Li3ScAs2 in P-3m1; vdW-DF2; volume of the unit cell (6 atoms): 102.3 Å³
Cd3 Hg2 S2 Te3 in R3m; Stillinger-Weber (force field); volume of the unit cell (hexagonal axes): 900.9 Å³; number of formula units Z: 3
Al1 Ge1 La1 O5 in C2/c; SevenNet-l3i5+D3(BJ) (machine-learned potential); volume of the unit cell (32 atoms): 385.6 Å³
Ba2V2O7 in C2/m; r2SCANh; volume of the unit cell (Z = 2): 402.2 Å³
N1 Sc2 in P-3m1; WC; volume of the unit cell (3 atoms): 47.31 Å³
Mo1 O1 Ta1 in P2₁; r2SCAN; volume of the unit cell (Z = 24): 1034 Å³
In2GaAsP2 in I-4m2; LDA; volume of the unit cell (12 atoms): 285.8 Å³; volume per atom: 23.82 Å³
CrRh3 in P63/mmc; r2SCAN; volume of the unit cell: 108.0 Å³; number of atoms in the cell: 8; volume per atom: 13.50 Å³
Al5 Ca3 in Cmcm; r2SCAN; volume of the unit cell: 768.0 Å³; number of formula units Z: 4; volume per atom: 24.00 Å³
Al1 Ga1 Ni2 in Fm-3m; PBEsol; volume of the unit cell: 188.2 Å³; number of formula units Z: 4
Cd3 Sb2 in Pn-3m; PBEsol; volume of the unit cell (Z = 2): 301.4 Å³
Br6 Na2 Pd1 in P-31m; rev-vdW-DF2; volume of the unit cell (9 atoms): 270.4 Å³
L1₂-ordered AgPt₃; MACE-MPA-0 (machine-learned potential); volume of the unit cell (Z = 1): 63.55 Å³
Cd1 Mg3 S4 in Pmm2; PBEsol; volume of the unit cell: 184.5 Å³; number of formula units Z: 1
Cs3 K1 S2 in P-4m2; HSE06; volume of the unit cell: 257.6 Å³; number of formula units Z: 1
H-phase Ti₂AlC; r2SCAN+D4; volume of the unit cell: 110.1 Å³; number of atoms in the cell: 8; volume per atom: 13.76 Å³
two-layer pseudowollastonite (CaSiO₃) in C2/c; HSE06; volume of the unit cell (Z = 12): 798.6 Å³
matlockite-type BaFI in P4/nmm; PBE; volume of the unit cell: 180.9 Å³; number of atoms in the cell: 6
Hf1 In1 Ir2 in I4/mmm; r2SCAN+SOC; volume of the unit cell (Z = 2): 134.7 Å³; volume per atom: 16.83 Å³
Sc4PdAl3 in P4/mmm; r2SCAN; volume of the unit cell: 151.0 Å³; number of formula units Z: 1; volume per atom: 18.88 Å³
CoNi5 in P4/mmm; HSE03; volume of the unit cell (6 atoms): 66.57 Å³
C₂₈H₂₄N₂O₄S₄ in P-1; SevenNet-l3i5+D3(BJ) (machine-learned potential); volume of the unit cell: 626.6 Å³; number of atoms in the cell: 62; volume per atom: 10.11 Å³
B1 Ba1 F10 Ta1 in P2/c; r2SCAN; volume of the unit cell: 837.2 Å³; number of formula units Z: 4
Y2Sc4AlInN8 in P-1; LDA; volume of the unit cell: 186.1 Å³; number of formula units Z: 1
Cu2 Mg1 Si1 Te4 in C2/m; r2SCAN+rVV10; volume of the unit cell: 818.6 Å³; number of atoms in the cell: 32
Ag11AlTcO4(PO4)3 in P1; r2SCAN; volume of the unit cell: 445.4 Å³; number of atoms in the cell: 32
Ba1 F1 P1 Zn1 in P4/nmm; HSE06+D3; volume of the unit cell: 156.1 Å³; number of atoms in the cell: 8
Hf1 Pd1 Zn1 in P-62m; r2SCAN; volume of the unit cell: 151.6 Å³; number of formula units Z: 3
Cd2 Ga3 Li1 Sc6 in Immm; HSE06; volume of the unit cell (Z = 2): 478.8 Å³
Mg3 Nb2 O8 in R-3m; r2SCAN; volume of the unit cell (hexagonal axes, 39 atoms): 466.0 Å³; volume per atom: 11.95 Å³
CsMg2I5 in C2; PET-OMat-S (machine-learned potential); volume of the unit cell (16 atoms): 793.1 Å³
As3 F1 Sr6 in Cmc2₁; r2SCAN+rVV10; volume of the unit cell (Z = 4): 1316 Å³